With vdW-DF-C09, we obtain for RbLi2PS4 in I-42m a unit-cell volume of 350.6 Å³ and a number of atoms in the cell of 16.

With DFT-PBE, we obtain for Fe2CaBaO6 in P4/mmm a cell volume of 116.7 Å³ and a number of formula units Z of 1.

Calculations on Ag2SeO4 in Fddd with SevenNet-l3i5 (machine-learned potential) yield a unit cell volume (Z = 8) of 876.1 Å³.

Calculations on HgKAs in P63/mmc with r2SCAN+rVV10 yield a volume of the unit cell of 173.8 Å³ and a number of atoms in the cell of 6.